{"compound": "vacancy-ordered double perovskite Cs2TeI6", "system": "niobium at the tellurium position (Nb_Te)", "method": "r²SCAN+rVV10 with HSE06 band edges", "spectral width of the emission at T = 300 K (e⁻ capture, initial q = +1) [eV]": 0.27}
{"compound": "beta-K2CO3", "system": "copper interstitial (Cu_i)", "method": "r²SCAN with HSE06 band edges", "spectral width of the emission at T = 300 K (h⁺ capture, initial q = -1) [eV]": 0.66}
{"compound": "Li4SeO5", "space_group": "C2/c", "system": "Cl on O's site, site 8f at 0.18 0.33 0.66", "method": "r²SCAN with HSE06 band edges", "spectral width of the emission at T = 300 K (h⁺ capture, initial q = 0) [eV]": 0.83}
{"compound": "K2GeSe3", "space_group": "P-1", "system": "antimony at the germanium position (Sb_Ge)", "method": "r²SCAN+rVV10 with HSE06 band edges", "spectral width of the emission at T = 300 K (h⁺ capture, initial q = -1) [eV]": 0.40}